Simulation summary

We ran r2SCAN+rVV10 on C13H13AgN4O4S (P-1, no. 2) and found that its nearest neighbours (N–H) is 1.02 Å, its nearest neighbours (C–H) is 1.08 Å, its nearest neighbours (C–O) is 1.23 Å, its nearest neighbours (O–N) is 1.25 Å, its nearest neighbours (C–N) is 1.34 Å and its nearest neighbours (C–C) is 1.38 Å. We ran r2SCAN on Ca3Ir4Ge13 (Pm-3n, no. 223) (remark: has imaginary modes; without LO-TO splitting) and found that its top optical phonon is 269 cm⁻¹. When K2NaInSb2 (Cmce) is calculated with HSE06, the computed band gap is 1.2 eV. When ordered Cd0.8Zn0.2Se (I-4m2, no. 119) is calculated with LC-ωPBE, the elastic constant C33 is 82.44 GPa, the elastic constant C44 is 28.57 GPa, the Poisson's ratio (Hill average) is 0.354, the longitudinal speed of sound in a polycrystal is 3.986 km/s, the transverse speed of sound in a polycrystal is 1.892 km/s and the elastic Debye temperature is 212.8 K. We ran r2SCAN on a PtSn/Ga2AsP(001) Schottky junction and found that its interface energy is 0.84 J/m². When α-CsReO4 (I41/amd, no. 141) is calculated with r2SCAN (remark: has imaginary modes), the most imaginary phonon frequency is -49 cm-1 and the highest phonon frequency is 1005 cm-1. When YRhZn (Pnma) is calculated with PBEsol+DMFT at 600 K with a fixed double counting, the magnetic ions' share of the states at the poorer edge of the gap by DMFT, taken as 0 if there is no gap or a wide band sets it is 0.00 %. We ran r2SCANh on In3Ga4P3As4 (R3m, no. 160) and found that its computed widest gap near the Fermi level is 0.799 eV and its computed gap between filled and empty levels is 0.799 eV. When SnGe6Si (Amm2) is calculated with PBEsol, the lattice constant a is 4.074 Å, the lattice constant b is 8.131 Å, the lattice constant c is 11.53 Å, the density is 5.069 g/cm³ and the mean distance to the nearest neighbour is 2.452 Å. When Mo2O2ICl7 (P1) (at 2 GPa) is calculated with r2SCAN+rVV10, the lattice constant a is 6.057 Å, the lattice constant b is 6.241 Å, the lattice constant c is 7.820 Å, the density is 3.776 g/cm³, the mean distance to the nearest neighbour is 2.128 Å and the shortest distance from Cl to its first shell of neighbours is 2.285 Å. In the lab, WS2 (P63/mmc) shows a density of 7.5 g/cm³ (tungstenite, hexagonal, 283 K). We ran vdW-DF3-opt2 on 2H-WS2 (P63/mmc, no. 194) and found that its density is 7.67 g/cm³ and its energy above competing phases is -904 meV/atom. We ran PET-OMAD-S (machine-learned potential) on HfIrCuSn (I-4m2, no. 119) (remark: without LO-TO splitting) and found that its top optical phonon is 162 cm⁻¹. When ordered ZrSe0.5S1.5 (Pmn21, no. 31) is calculated with r2SCAN+rVV10, the computed band gap is 1.1 eV. When δ′-Ti2N (I41/amd, no. 141) is calculated with r2SCAN, the resistivity at 300 K (a) is 35 μΩ cm and the resistivity at 300 K (c) is 46 μΩ cm. We ran r2SCAN on Na2PdP2O7 (C2/c, no. 15) and found that its rms displacement along one axis at 0 K (Na) is 0.065 Å, its rms displacement along one axis at 0 K (Pd) is 0.038 Å, its rms displacement along one axis at 0 K (P) is 0.042 Å and its rms displacement along one axis at 0 K (O) is 0.060 Å. When valence-band holes in BiGaO3 (R3c, no. 161) is calculated with HSE06 with spin–orbit coupling, the highest power factor over relaxation time (300 K) is 32 ×10¹⁰ W/(m K² s), the highest power factor over relaxation time (600 K) is 55 ×10¹⁰ W/(m K² s) and the highest power factor over relaxation time (900 K) is 61 ×10¹⁰ W/(m K² s). When the (112) facet of Hf2Ta4N3 (P42/mnm, no. 136) is calculated with r2SCAN, the surface energy is 2.5 J/m². When tetragonal SiS2 (I-42d) (at 600 K) is calculated with r2SCAN, the frequency below which heat is carried (50%) is 75 cm-1 and the frequency below which heat is carried (90%) is 195 cm-1. When conduction-band electrons in GeSi2S6 (C2/c, no. 15) is calculated with r2SCAN with spin–orbit coupling, the highest power factor over relaxation time (with a coefficient of at least 100 microvolt per K, 300 K) is 9.5 ×10¹⁰ W/(m K² s). We ran r2SCAN+rVV10 on CrUS4 (P2/m, no. 10) and found that its magnetisation is 0.35 T. We ran r2SCAN on Pb4EuSb3O13 (Cm) and found that its nearest neighbours (Sb–O) is 1.94 Å, its nearest neighbours (Eu–O) is 2.27 Å and its nearest neighbours (Pb–O) is 2.29 Å. When Sc4GaSnO (Cmcm, no. 63) is calculated with r2SCAN, the mean Bader charge (Sc) is 1.47 e, the mean Bader charge (Ga) is -2.19 e, the mean Bader charge (Sn) is -2.17 e and the mean Bader charge (O) is -1.53 e. When the cubic LaPd3(111)/orthorhombic SrCaGe(100) interface is calculated with r2SCAN+rVV10 (remark: this method failed a lab check: work of separation), the work of separation is 1.32 J/m². When Ti3Mg2 (R-3m, no. 166) is calculated with TM, the net moment is 0.4 μB per atom. We ran r2SCAN on La2Ta2O5Se2 (I4/mmm) and found that its elastic constant (C11) is 243 GPa, its elastic constant (C12) is 88.8 GPa, its elastic constant (C13) is 50.9 GPa, its elastic constant (C33) is 127 GPa, its elastic constant (C44) is 34.7 GPa and its elastic constant (C66) is 82.7 GPa. When ScRh3O6 (Cmmm, no. 65) is calculated with HSE06, the computed band gap is 0.0 eV. We ran r2SCAN on Mg3N2 (R-3c, no. 167) and found that its electrons per atom (filled shells, N 2p) is 5.0 and its band centre from the valence band top (filled shells, N 2p) is -1.65 eV. Experiment gives K2Sn2O3 (rhombohedral, R-3m) a density of 3.98 g/cm³. We ran r2SCAN on K2Sn2O3 (I213, no. 199) and found that its density is 4.13 g/cm³, its energy above competing phases is -54 meV/atom and its cohesive energy is 3.98 eV/atom. When BaI2 (Pnma) is measured, the formation enthalpy is -144 kcal/mol (PbCl2 type, 298 K). We ran optB88-vdW on orthorhombic BaI2 (Pnma) and found that its energy of formation is -1.9 eV per atom. When Fe2Pt (Immm, no. 71) is calculated with r2SCAN, the shear modulus is 67.9 GPa, the Young's modulus is 183 GPa, the Poisson ratio is 0.35, the density is 12.7 g/cm³, the hydrostatic bulk modulus is 197 GPa and the universal anisotropy index is 2.4. When ordered BaHf0.5Ti0.5N2 (P4mm, no. 99) is calculated with r2SCAN, the highest phonon frequency is 825 cm-1, the highest longitudinal phonon frequency at gamma is 825 cm-1, the mean phonon frequency is 305 cm-1, the Debye temperature of the mean phonon frequency is 585 K, the widest phonon gap is 25 cm-1 and the zero point energy is 56.7 meV/atom. We ran r2SCAN on Sc4IrZnGa2 (R-3m, no. 166) and found that its volume is 18 Å³ per atom.